Simulation summary

When triclinic Mn4F11 (P1, #1) is calculated with r2SCAN+U, the unit cell volume is 214.8 Å³, the number of atoms in the cell is 15 and the volume per atom is 14.32 Å³.
We ran r2SCAN meta-GGA on face-centered cubic ruthenium metal and found that its unit cell volume is 54.24 Å³ and its number of atoms in the cell is 4.
We ran r2SCAN meta-GGA on L-antimony(III) oxide fluoride (Pnma, #62) and found that its unit cell volume is 202.4 Å³, its number of formula units Z is 4 and its volume per atom is 16.87 Å³.
We ran r2SCAN meta-GGA on LiBaIrF6 (P312) and found that its unit cell volume is 139.3 Å³ and its number of atoms in the cell is 9.
When orthorhombic BaSrY2S5 (Pbam, #55) is calculated with r2SCAN meta-GGA, the unit cell volume (Z = 4) is 963.0 Å³ and the volume per atom is 26.75 Å³.
When trigonal AgAuV2S4 (P-3m1, #164) is calculated with r2SCAN meta-GGA, the unit cell volume (8 atoms) is 138.6 Å³.
When orthorhombic AgC4N3 (silver(I) tricyanomethanide) (Ima2, #46) is calculated with r2SCAN+rVV10, the unit cell volume is 473.9 Å³ and the number of formula units Z is 4.
When SrZrSeO6 (P312) is calculated with PET-OMat-S (machine-learned potential), the unit cell volume (9 atoms) is 129.8 Å³.
When cubic ScCo2Ga (Fm-3m, #225) is calculated with r2SCAN meta-GGA, the unit cell volume is 212.5 Å³ and the number of atoms in the cell is 16.
When CrIrSe (Cmcm) is calculated with optB88-vdW, the unit cell volume (12 atoms) is 219.3 Å³.
We ran r2SCAN meta-GGA on monoclinic Li2TiGe2O7 (C2/c, #15) and found that its unit cell volume is 509.3 Å³, its number of atoms in the cell is 48 and its volume per atom is 10.61 Å³.
We ran r2SCAN meta-GGA on trigonal In6PAs3Sb2 (P3m1, #156) and found that its unit cell volume is 362.5 Å³, its number of formula units Z is 1 and its volume per atom is 30.21 Å³.